low-temperature magnesium nickel hydride
functional: r2SCAN+rVV10
density: 2.80 g/cm³
cohesive energy: 2.86 eV/atom
lab value: density = 2.72 g/cm³